Al_{Sn} in ordered Sn0.5Ge0.5O [P4/nmm] (1 of 8 replaced) was studied in rVV10 (remark: doubtful: the moment doesn't fit the electron count, so bands are partly filled on this k-mesh), where its net spin moment of the cell equals 0.852 μB and its largest spin moment on one atom equals 0.059 μB.
F5 Fe1 Sc1 [C2/c] was studied in derived from displacements and Berry phases for the dielectric response (r2SCAN+U), where its lowest polar vibration equals 92 cm⁻¹.
Within r2SCAN shifted to the HSE06 gap, Li2TlTaS4 [I-42m] is found to have a refractive index at 589 nm (across c) of 2.64 and a refractive index at 589 nm (along c) of 2.51.
α-FeSi2/Si(001), with Au segregation was studied in r2SCAN with HSE06 band edges (remark: this method failed its lab check), where its electron barrier equals 0.50 eV and its hole barrier equals 0.62 eV.
Within r2SCAN+rVV10, Ca1 La2 Se3 [Immm] is found to have an electrons per atom (filled shells, La 5d) of 2.2, an electrons per atom (filled shells, La 4f) of 0.2, a band centre from the Fermi level (filled shells, La 4f) of -2.67 eV, an electrons per atom (filled shells, Se 4p) of 4.7 and a band centre from the Fermi level (filled shells, Se 4p) of -4.38 eV.
C3 Nb1 Zr2 [I4/mmm] was studied in MS0, where its density of states within about 0.2 eV of the Fermi level equals 0.238 states/eV per atom.
Within r²SCAN, L12 VPd3 is found to have a largest spin moment within a sphere of 1.95 μB.
Within r2SCAN+rVV10+SOC, C10H22MnN4O16P4 [P-1] (pressure: 5 GPa) is found to have a largest spin moment on one atom of 4.555 μB and a largest orbital moment on one atom, in size of 0.001 μB.
Within r²SCAN, YIr [Pnma] is found to have an interband ε2 (3 eV) of 14 and an interband ε2 (5 eV) of 8.0.
Holes in pyrite-type PdSb2 was studied in HSE06 + spin-orbit coupling, where its highest power factor over relaxation time (300 K) equals 7.6 ×10¹⁰ W/(m K² s), its highest power factor over relaxation time (600 K) equals 18 ×10¹⁰ W/(m K² s) and its highest power factor over relaxation time (900 K) equals 22 ×10¹⁰ W/(m K² s).
Within r2SCAN+D4, rhombohedral Bi2Te3 is found to have an exfoliation energy of 15.6 meV/Å² and an exfoliation energy without the dispersion term of 5.2 meV/Å².
TiCuGa [P-6m2] was studied in r²SCAN, where its interband ε2 (0.5 eV) equals 19, its interband ε2 (0.75 eV) equals 41, its interband ε2 (1 eV) equals 37, its interband ε2 (1.25 eV) equals 23, its interband ε2 (1.5 eV) equals 25 and its interband ε2 (2 eV) equals 17.